TcMo7Zn23CuN32 (Cm, #8) was studied in r2SCANh, where its unit cell volume equals 1540 Å³ and its number of formula units Z equals 2.
Within r2SCANh, InHf2C MAX phase is found to have a unit cell volume (Z = 2) of 140.5 Å³ and a volume per atom of 17.56 Å³.
Within r2SCAN+rVV10, LiHgI3 (P1) is found to have a unit cell volume of 737.4 Å³ and a number of atoms in the cell of 20.
Within r2SCAN+rVV10, cubic TlI is found to have a unit cell volume of 73.34 Å³, a number of atoms in the cell of 2 and a volume per atom of 36.67 Å³.
B2 AgMg was studied in DFT (r2SCAN), where its unit cell volume (2 atoms) equals 36.06 Å³.
Within DFT-PBE, barium titanium tin oxide (Ba2TiSnO6) (P4/mmm, #123) is found to have a unit cell volume (10 atoms) of 138.9 Å³.
sodium cadmium oxide (Na2CdO2) (C2/c, #15) was studied in hybrid DFT (HSE06), where its unit cell volume equals 301.0 Å³ and its number of atoms in the cell equals 20.
the Zr-Ta-Nb compound ZrTa3Nb4 (P4/mmm, #123) was studied in hybrid DFT (HSE06), where its unit cell volume equals 147.9 Å³, its number of formula units Z equals 1 and its volume per atom equals 18.48 Å³.
Within PET-MAD-S 1.6 (machine-learned potential), α-GeTe is found to have a unit cell volume (hexagonal axes) of 167.1 Å³ and a number of atoms in the cell of 6.
the Ni-Pd compound Ni3Pd4 (C2/m, #12) was studied in DFT (r2SCAN), where its unit cell volume (Z = 2) equals 186.2 Å³ and its volume per atom equals 13.30 Å³.
Within DFT-PBEsol, FeCoNi2B4 (Pm) is found to have a unit cell volume of 61.89 Å³ and a number of formula units Z of 1.
Al4PAsSb2 (Pmm2) was studied in DFT-PBEsol, where its unit cell volume equals 201.3 Å³ and its number of formula units Z equals 1.
Within optB88-vdW, the Ta-Nb-Al compound TaNb2Al (P4/mmm, #123) is found to have a unit cell volume of 70.44 Å³, a number of formula units Z of 1 and a volume per atom of 17.61 Å³.
Within DFT-PBE, Ge3N4 (P31c, #159) is found to have a unit cell volume (28 atoms) of 358.5 Å³ and a volume per atom of 12.80 Å³.
the Pd-Cu compound Pd5Cu (Cmmm, #65) was studied in PET-OMat-S (machine-learned potential), where its unit cell volume (12 atoms) equals 177.2 Å³.
Within DFT (r2SCAN), In3Lu3GeF22 (R-3, #148) is found to have a unit cell volume (hexagonal axes) of 2714 Å³, a number of formula units Z of 6 and a volume per atom of 15.60 Å³.